r²SCAN gives Al<sub>5</sub>Ag (#164) an ε″ (interband, 0.5 eV) of 171, an ε″ (interband, 0.75 eV) of 126, an ε″ (interband, 1 eV) of 90, an ε″ (interband, 1.25 eV) of 55, an ε″ (interband, 1.5 eV) of 37 and an ε″ (interband, 2 eV) of 32.